First-principles data

Co2SiO4 [Pnma]
functional: HSEsol
spin moment of cobalt: 2.61 Bohr magnetons
expt.: ordered moment = 3.35 μB (single crystal, for Co, Co2 site (4c), neutron diffraction)

MgMoTeO$_{6}$ (magnesium telluromolybdate) [P312, No. 149]
functional: PBEsol
remark: doubtful
electron band mass: 1.61 m₀

BiGeTe3 [R-3], temperature: 600, bands: hse06, carriers: holes, doping: 19
functional: strained cells' levels (r2SCAN, without spin-orbit coupling)
DP constant for holes: 2.6 eV

C$_{5}$H$_{6}$BiCl$_{4}$N [Cc, No. 9], p-type transport
functional: HSE06+SOC
largest ratio of power factor to scattering time at 300 K: 8.2 ×10¹⁰ W/(m K² s)
largest ratio of power factor to scattering time at 600 K: 18 ×10¹⁰ W/(m K² s)
largest ratio of power factor to scattering time at 900 K: 20 ×10¹⁰ W/(m K² s)

alpha-niobium dioxide [I4$_{1}$/a, No. 88]
functional: r2SCAN
calculated VBM–CBM gap: 0.71 eV
expt.: band gap = 0.88 eV

Rh2 Ti1 [Cmmm, No. 65]
functional: r2SCAN
Drude plasma frequency: 4.80 eV
Fermi velocity v$_{F}$ (rms): 4.30 ×10⁵ m/s
electrical resistivity times electron MFP: 9.85 ×10⁻¹⁶ Ω m²
lowest free-carrier plasma energy: 3.55 eV
maximum Drude plasma frequency: 5.57 eV
figure of merit ρλ along the optimal transport axis: 7.49 ×10⁻¹⁶ Ω m²

Fe3 O14 P4 Zn1 [P2$_{1}$/c, No. 14]
functional: r2SCAN+U shifted to the HSE06 gap
E$_{onset}$ (direct absorption, α = 1/μm): 4.68 eV
calculated blueshift of the absorption onset from the bandgap: 1.46 eV
E$_{onset}$ (direct absorption, α = 10/μm): 6.31 eV
direct absorption coefficient at 589 nm: 0.00 per μm
maximum theoretical PV efficiency for a 0.5-micrometer-thick absorber (direct absorption only): 0.0 %

Bi$_{2}$CuO$_{4}$ (copper bismuth oxide) [I4/mmm, No. 139]
functional: r2SCAN
abs(m$_{spin}$) on Cu (SOC): 0.49 Bohr magnetons

SrWO$_{4}$ (strontium tungstate) [P4/nbm, No. 125], p-type transport
functional: HSE06+SOC
largest ratio of power factor to scattering time at 300 K: 32 ×10¹⁰ W/(m K² s)
largest ratio of power factor to scattering time at 600 K: 46 ×10¹⁰ W/(m K² s)
largest ratio of power factor to scattering time at 900 K: 49 ×10¹⁰ W/(m K² s)

TiFeCoSn [F-43m]
functional: r2SCAN
density of electronic states at ε$_{F}$: 0.32 per eV per atom

HfTi2B4 [Immm]
functional: r2SCAN
elastic tensor component C$_{44}$: 215 GPa
elastic tensor component C$_{55}$: 224 GPa
elastic tensor component C$_{66}$: 257 GPa

Cd1 In4 P4 Se1 [R3m, No. 160], T = 600 K
functional: r2SCAN+rVV10
intragrain lattice thermal conductivity along a for a grain size of 100 nm: 3.9 W/m·K
lattice contribution to the thermal conductivity along b within one grain of size 100 nm: 3.9 W/m·K
lattice thermal conductivity κ$_{L}$ of an individual 100 nm crystallite along the c axis: 1.6 W/m·K

Cu2ZnSiSe2S2 [Fmm2]
functional: r2SCAN+SOC
thermoelectric power of the undoped crystal parallel to the a axis at 900 K: -321 μV/K
Seebeck coefficient S$_{b}$ of the undoped material at 900 K: -545 μV/K
Seebeck coefficient along c at zero doping and T = 900 K: -500 μV/K

orthorhombic AlGaN$_{2}$(100) [wurtzite (11-20)] on cubic CaF$_{2}$(110), lattice match 2
functional: r2SCAN+rVV10 with HSE06 band edges
valence band offset (film relative to the substrate): 4.74 eV
conduction band offset (film relative to the substrate): -0.361 eV

HfTiO$_{4}$ (hafnium titanate) [C2, No. 5]
functional: r2SCAN
calculated VBM–CBM gap: 2.67 eV
expt.: HfTiO4 (orthorhombic, Pbcn): optical gap = 3.42 eV (nanostructure, nanocrystalline sputtered film, allowed indirect transition, optical transmission)

Ba4 Mn1 O8 Ru1 [Cmmm, No. 65]
functional: r2SCAN+U
number of electrons in occupied 2p states per O atom: 5.2
band center ε_2p − E$_{VBM}$ of occupied O states: -2.81 eV

Al1 Cu6 Sc2 [P$\bar{3}$m1, No. 164]
functional: r2SCAN
reflectivity for light of wavelength 450 nm: 45 %
reflectivity for light of wavelength 550 nm: 61 %
reflectivity for light of wavelength 633 nm: 72 %
reflectivity for light of wavelength 650 nm: 73 %

Co2 Se2 Zr7 [Imm2, No. 44]
functional: r2SCAN
average QTAIM charge of Zr: 1.07 e
average QTAIM charge of Co: -2.22 e
average QTAIM charge of Se: -1.53 e

MnSn4Se5 [I4]
functional: HSE06
calculated lowest direct bandgap: 0.93 eV

NbWSSe3 [Pmn21], Te substituting for S, 1 in 4
functional: r2SCAN+SOC
DOS within ~0.4 eV of E$_{F}$: 0.393 states/eV per atom

Al2 As2 In3 Sb3 [Cm, No. 8], biaxially strained by -1% in the (001) plane
functional: HSE06
calculated direct gap E$_{g}$,dir: 0.838 eV
strain energy: 1.821 meV atom⁻¹
mean biaxial stress (tension positive): -0.983 GPa

Au1 La1 Ni1 Si2 [I$\bar{4}$m2, No. 119]
functional: r2SCAN
wavelength of the reflectance dip: 610 nm
reflectance at the dip: 43 %

hcp ruthenium, uniaxially strained by +1.5% along [0001]
functional: N12
DOS within ~0.2 eV of E$_{F}$: 0.854 states/eV per atom
Fermi-surface average of v$_{F}$: 6.245 10⁵ m/s
σ (uniaxial, tension positive): 8.297 GPa

monoclinic lanthanum tantalate, lanthanum monovacancy, growth conditions most conducive to defect formation
functional: r2SCAN with HSE06 band edges
E$_{f}$(q = +2, E$_{F}$ = E$_{VBM}$): 1.99 eV
E$_{f}$(q = 0, E$_{F}$ = E$_{VBM}$): 5.66 eV
E$_{f}$(q = -1, E$_{F}$ = E$_{VBM}$): 7.13 eV
E$_{f}$(q = -2, E$_{F}$ = E$_{VBM}$): 8.29 eV
E$_{f}$(q = -3, E$_{F}$ = E$_{VBM}$): 9.49 eV